Calculated properties

r2SCAN+U predicts that Ti$_3$Mn$_5$Ca$_7$SrO$_{23}$ [P1, no. 1] has an elastic modulus c$_{45}$ of -0.3 GPa, an elastic modulus c$_{46}$ of 4.6 GPa and an elastic modulus c$_{56}$ of 0.3 GPa.
DFT-r2SCAN gives Mg$_2$Ca$_6$P [Fm-3m, no. 225] an ε$_1$ at 633 nm of -4.9 and an imaginary relative permittivity (2nk) at 633 nm of 5.4.
DFT-PBEsol gives InAu$_2$LaO$_4$ [C2/m, no. 12] (remark: doubtful) a hole effective mass (harmonic mean over directions) of 2.702 m₀.
DFT-r2SCAN gives IrMg$_2$Si [P6$_3$/mmc, no. 194] an Im ε$_{inter}$ at ħω = 3 eV of 8.9 and an Im ε$_{inter}$ at ħω = 5 eV of 9.3.
DFT-r2SCAN gives Zr$_3$CaSr$_2$O$_9$ [Pm, no. 6] (remark: doubtful) a hole effective mass (harmonic mean over directions) of 2.990 m₀.
DFT-HSE06 gives Ba$_4$AsP$_2$ [I-42d, no. 122] a largest magnitude of the magnetisation integrated over one As-centred atomic sphere of 0.26 Bohr magnetons and a largest magnitude of the magnetisation integrated over one P-centred atomic sphere of 0.22 Bohr magnetons.
DFT-r2SCAN predicts that ZnIr$_5$Mg$_2$B$_2$ [P4/mbm, no. 127] has a R(450 nm) of 45 %, a R(550 nm) of 40 %, a R(633 nm) of 47 % and a R(650 nm) of 50 %.
DFT-HSE06 predicts that the (0001) surface of Zr3NO [R-3] (15.6 Å film) (remark: doubtful: it includes the strain energy of another functional's geometry) has an E$_{surf}$ of 1.75 J/m^2.
DFT-r2SCAN gives Zn$_4$Au$_3$MgY$_2$ [P-4m2, no. 115] a mass per unit volume of 9.08 g/cm3.
DFT-r2SCAN gives Pt$_3$Ge$_4$ [R-3m, no. 166] an electronic DOS at the Fermi energy of 0.29 per eV per atom.
a dielectric-dependent hybrid with spin–orbit coupling predicts that SrHfO3/La0.5Bi0.5InO3 on La0.5Bi0.5InO3(001) (remark: this method failed a lab check: barrier for electrons) has a conduction band offset of La$_{0.5}$Bi$_{0.5}$InO$_3$ with respect to SrHfO$_3$ of -1.469 eV.
DFT-r2SCAN gives Hf3TaB4 [Pm] a lightness (L*) of 73, a redness (a*) of -1, a CIELAB b* of 1 and a colour coordinate C* (CIELAB) of 2.
DFT-r2SCAN gives MgLaSi [C2/m, no. 12] a ρλ along the worst axis of 60.0 ×10⁻¹⁶ Ω m².
r2SCAN+U gives K2NiPd2O6 [C2/m] a theoretical band gap of 1.64 eV.
DFT-r2SCAN gives Pd8Bi2As [C2/m] a size of the As NMR quadrupolar coupling C$_Q$ of 52.0 MHz and a highest-frequency As NQR line of 26.2 MHz.
DFT-r2SCAN gives InCu$_4$Gd [F-43m, no. 216] a cell volume per atom of 15.6 Å³/atom.
DFT-r2SCAN predicts that GaAgTi$_4$C$_2$ [P6$_3$/mmc, no. 194] has a ΔE$_f$ of -0.69 eV per atom.
DFT-r2SCAN gives In$_6$Cu$_6$Y [Immm, no. 71] a ΔE$_f$ of -0.19 eV per atom.
DFT-r2SCAN gives L12 InLa$_3$ [Pm-3m, no. 221] an incompressibility of 36 GPa.
r2SCAN+rVV10 predicts that C$_{19}$H$_{15}$BrN$_2$O [P-1, no. 2] has an energy above the ground-state hull of 228 meV/atom, an energy of cohesion of 5.18 eV per atom and a mass per unit volume of 1.60 g/cm3.
DFT-HSE06 gives AlRh$_4$Nb [F-43m, no. 216] (on the lattice of NbCo4Al) a theoretical band gap of 0.00 eV.
DFT-r2SCAN predicts that ScRbF$_4$ [Cmcm, no. 63] has an energy offset between the first and second valence bands of 0.09 eV.
r2SCAN+rVV10 gives Ti$_3$Al(10-10) (P6$_3$/mmc)/HfN(100) (Fm-3m) a separation work of 3.18 J/m^2, a shortest nearest-neighbor distance across the interface of 2.18 Å and a Φ(Ti$_3$Al) − Φ(HfN) of 1.52 eV.
DFT-r2SCAN gives Fe$_3$Mg$_2$Ge$_4$ [Fmmm, no. 69] a Fe 3d PDOS at E$_F$ (states/eV/Fe atom) of 0.69, a Ge 4s PDOS at E$_F$ (states/eV/Ge atom) of 0.083 and a Ge 4p PDOS at E$_F$ (states/eV/Ge atom) of 0.29.
DFT-r2SCAN predicts that Zn$_2$TaTi$_2$ [I4/mmm, no. 139] has an electronic DOS at the Fermi energy of 0.68 per eV per atom.
DFT-r2SCAN gives Zn$_4$Pt$_5$Co [P4/mmm, no. 123] a theoretical band gap of 0.00 eV.
r2SCAN+rVV10 gives Ca4AlN [Cmcm] an exfoliation energy normalised by in-plane area of 60.6 meV/Å², an energy cost per atom of exfoliating a layer of 177 meV/atom, an exfoliation energy relative to a lower-energy bulk stacking of 62.1 meV/Å², a density of states D(E$_F$) of the free-standing layer of 0.52 per eV per atom and a single-layer work function Φ of 2.79 eV.
WC gives ordered Hf$_{0.5}$Zr$_{0.5}$Hg [P4mm, no. 99] a cell volume per atom of 21.0 Å³/atom.
r2SCAN+rVV10 predicts that Tb$_6$FeBi$_2$ [P$\bar{6}$2m, No. 189] has a shear modulus of 31 GPa and an E of 79 GPa.
DFT-r2SCAN predicts that one boron and one niobium atom with their lattice sites swapped in Nb$_5$B$_6$ [Cmmm, no. 65] (charge: 0) (remark: ends as another defect, in which an exchanged atom lies far from the site that it was given) has an E$_f$ (close antisite pair) of 8.56 eV.
DFT-PBEsol predicts that the point defect Bi$_{\mathrm{Te}}$ in Cs$_2$TeI$_4$ [I4/mmm, no. 139] (1 in 4) has a substitutional energy of -0.20 eV.
DFT-HSE06 predicts that Ga substituting for Nb in InNbO4 [P2/c] (1 in 4) has a substitutional energy of 8.11 eV.